First-principles data

| Crystal | Symmetry | Case | Functional | Remark | Result |
|---|---|---|---|---|---|
| AlGaAs<sub>2</sub> (100) [zincblende (110)] deposited on ZrMo<sub>2</sub>O<sub>8</sub> (001) | - | - | r²SCAN+rVV10 | - | interfacial work of separation 0.879 J m-2; minimum interfacial distance 1.80 Å; interface dipole potential 0.146 eV |
| Nb<sub>2</sub>Rh<sub>2</sub>GaSb | I-42d, #122 | (101)-oriented surface, a half-occupied layer of Rh termination above NbSb, Rh and NbGa, from the bulk band edges | hybrid DFT (HSE06) | - | surface ionization potential (IP) 4.51 eV |
| pyrochlore Dy<sub>2</sub>V<sub>2</sub>O<sub>7</sub> | - | - | hybrid DFT (HSE06) | 4f levels left out | calculated direct gap E<sub>g</sub>^dir 2.32 eV |
| FrBe2(BO3)F2 | R32 | - | DFT (r2SCAN) | - | E above hull 0.0 meV per atom; volumetric mass density 4.43 g/cm³; SOC-corrected formation energy -3.019 eV/atom |